r2SCAN meta-GGA gives a (010) slab of Er₃FeSi₃ (C2/m, monoclinic) (terminated by Er₃FeSi₃ over Er₃FeSi₃) a surface formation energy of 1.76 J/m².
r2SCAN+rVV10 gives AgTa₂F₁₂ (P1̄, triclinic) a zz component of the Ag electric-field-gradient tensor in its principal axis system of -23.6 ×10²¹ V/m², a quadrupole asymmetry parameter for silver of 0.09, a zz component of the Ta electric-field-gradient tensor in its principal axis system of -14.2 ×10²¹ V/m², a quadrupole asymmetry parameter for tantalum of 0.38, a magnitude of CQ(Ta) of 1087 MHz and a max. NQR freq. (Ta) of 230 MHz.
r2SCAN+U gives Ca₅Co₂Sc₂O₁₂ (C2, monoclinic) an electron effective mass mn* (density of states) of 18 m0, a Nc at 300 K of 1.9e+21 cm^-3, an energy of the next same-spin conduction band above the lowest conduction band of 0.00 eV, an effective mass of a hole (m*h) of 7.3 m0, a density of states effective mass of holes of 7.1 m0 and a Nv at 300 K of 4.8e+20 cm^-3.
HSE06 hybrid DFT predicts that a (010) film of MgLa2IrO6 (about 8 Å thick) (remark: doubtful) has an electron affinity of 4.07 eV.
r2SCAN meta-GGA gives HfMnZn₁₁ (C2/m, monoclinic) a magnitude of CQ(Mn) of 20.1 MHz and a max. NQR freq. (Mn) of 5.49 MHz.
r2SCAN+rVV10 gives KNa2In3I6 (C2/m) an occupied I 5p band center relative to the valence band maximum of -2.19 eV.
HSE06+D3 predicts that orthorhombic BaBr₂ (Pnma, orthorhombic) has a calculated bandgap energy of 5.32 eV.
r2SCAN meta-GGA gives Y(BH₄)₃ (Fm3̄c, cubic) a zz component of the Y electric-field-gradient tensor in its principal axis system of 0.00 ×10²¹ V/m², a zz component of the B electric-field-gradient tensor in its principal axis system of -0.043 ×10²¹ V/m², a quadrupole asymmetry parameter for boron of 0.00, a magnitude of CQ(B) of 0.042 MHz, a max. NQR freq. (B) of 0.021 MHz and a zz component of the H electric-field-gradient tensor in its principal axis system of 1.73 ×10²¹ V/m².